DFT results

When C2H6K3O8P in P-1 is calculated with r2SCAN+rVV10, the electrons per atom (filled shells, P 3p) is 1.1, the band centre from the valence band top (filled shells, P 3p) is -4.35 eV, the electrons per atom (filled shells, O 2p) is 5.0 and the band centre from the valence band top (filled shells, O 2p) is -2.53 eV.
We ran DFT-r2SCAN on CaMo6Se4S4 in P1 and found that its states at the Fermi level per eV per atom of its element (Ca 3d) is 0.053, its states at the Fermi level per eV per atom of its element (Mo 4d) is 0.45, its states at the Fermi level per eV per atom of its element (Se 4p) is 0.16 and its states at the Fermi level per eV per atom of its element (S 3p) is 0.15.
We ran r2SCAN + spin-orbit coupling on ZrGeSe3S in Cmc21 (remark: The undoped crystal's own electrons and holes change the coefficient by 10 μV/K or more up to 10¹⁸ per cm³ at 900 K, and the second set's often at heavier doping and lower temperature too. Those values hang on the gap, and on giving electrons and holes the same relaxation time. r2SCAN usually makes a gap too narrow. HSE06 gives these bands a gap of 1.24 eV) and found that its undoped Seebeck coefficient (a, 600 K) is -498 μV/K, its undoped Seebeck coefficient (a, 900 K) is -350 μV/K, its undoped Seebeck coefficient (b, 600 K) is 196 μV/K, its undoped Seebeck coefficient (b, 900 K) is 204 μV/K, its undoped Seebeck coefficient (c, 600 K) is 649 μV/K and its undoped Seebeck coefficient (c, 900 K) is 493 μV/K.
When Cu8Ga4Mn2ScTi in I4/mmm is calculated with DFT-r2SCAN, the net magnetic moment is 0.48 μB/atom.
When the neutral S self-interstitial in ordered Mg0.2Cd0.4Hg0.4S in Imm2 (vs. pure elements, 30 atoms/cell) is calculated with MACE-MPA-0 (machine-learned potential), the formation energy is 1.31 eV.
We ran DFT-r2SCAN on Ir4MnRh in C2/m and found that its states at the Fermi level per eV per atom of its element (Mn 3d) is 0.50, its states at the Fermi level per eV per atom of its element (Rh 4d) is 0.68 and its states at the Fermi level per eV per atom of its element (Ir 5d) is 0.93.
We ran r2SCAN+U+rVV10 on Cl8K2MnTl in P-1 and found that its sizes of spin moments (with spin-orbit coupling, Mn) is 3.75 μB and its net spin moment (with spin-orbit coupling) is 4.00 μB per formula unit.
When Cs6PbS4 in P6_3mc is calculated with r2SCAN+rVV10, the field gradient Vzz (Pb) is -5.41 ×10²¹ V/m² and the field gradient's asymmetry (Pb) is 0.00.
We ran DFT-r2SCAN on InNaS2 in R-3m and found that its mean longitudinal polar phonon is 37 meV.
When AgCl6MnSb in P-31c is calculated with r2SCAN+U+rVV10, the energy above hull is 36 meV/atom, the density is 3.70 g/cm³ and the formation energy with spin-orbit coupling is -1.091 eV/atom.
When SrMg4Au in Pmma is calculated with DFT-r2SCAN, the bulk modulus is 39 GPa.
When Ag2In5Sr in Immm is calculated with DFT-r2SCAN, the volume is 25.1 Å³/atom.